BiSbOS2 [Ima2] by SevenNet-0 (machine-learned potential) -> atomic volume 22.6 A^3/atom
ordered GeS0.375Se0.375Te0.25 [Cm, no. 8], atomically thin sheet, 2 layers by r2SCAN+rVV10 (remark: doubtful) -> cleaving energy 0.43 J m-2
LaCo2SbN [Cmcm] by r²SCAN -> modulus of elasticity in shear 61.2 GPa, Young's modulus 157 GPa, lateral contraction ratio ν 0.28, calculated density 8.01 g/cm3, inverse volume compressibility 117 GPa, A^U 0.33
orthorhombic palladium monogermanide by PET-OMat (a learned potential that was trained on PBE), at its own relaxed structure and not DFT's -> ΔHf -0.45 eV per atom
β-HfB2O5 by PBE -> isotropic shear modulus 133 GPa, orientation-averaged Young's modulus 332 GPa, ν_iso 0.246, elastic constant C11 382 GPa, elastic constant C12 132 GPa, elastic constant C13 98.4 GPa
AgIn5Se8 (001) with a CuAlTe2 (001) overlayer by r2SCAN+rVV10 -> work of separation 0.23 J m-2, shortest film–substrate distance 2.85 Å, interface dipole -0.48 eV
PbPd2Sr2 [C2/c, no. 15] by r²SCAN -> number of 4d electrons per palladium atom in filled states 9.6, occupied Pd 4d band center relative to the Fermi level -2.81 eV, number of 6s electrons per lead atom in filled states 1.7, occupied Pb 6s band center relative to the Fermi level -8.86 eV, number of 6p electrons per lead atom in filled states 3.4, occupied Pb 6p band center relative to the Fermi level -2.25 eV
Ag2In2Te3Se [C2] by r2SCAN+rVV10 -> vibrational Helmholtz free energy at 50 K 18 meV atom⁻¹, vibrational Helmholtz free energy at 100 K 9 meV atom⁻¹, vibrational Helmholtz free energy at 200 K -23 meV atom⁻¹, vibrational Helmholtz free energy at 298 K -66 meV atom⁻¹, vibrational Helmholtz free energy at 600 K -242 meV atom⁻¹, vibrational Helmholtz free energy at 1000 K -537 meV atom⁻¹
Cu4Na2S3 [C2/m, no. 12], zinc-on-copper substitution (Zn_Cu), site 4i at 0.09 0 0.01 by r2SCAN with HSE06 band edges (remark: further charges may be stable) -> (+1/−1) CTL above the VBM 0.62 eV, (+1/−1) CTL below the CBM 0.15 eV
In2La5Sb [I4/mcm, no. 140] by r²SCAN -> calculated density 6.62 g/cm3
VNp3K4S8 [R-3m, no. 166] by r2SCAN+rVV10 -> transport spin polarisation 100 %
amorphous Y2O3, gold-on-yttrium substitution (Au_Y), mean over sites by HSE06 (remark: this method missed its lab check; a learned potential made the glass; only 2 of 6 sites gave a value) -> 0 → +1 charge transition level above the valence band top, atoms fixed in the relaxed structure of charge state 0 -0.06 eV, vertical transition level (0 → +1), depth below the conduction band minimum 5.32 eV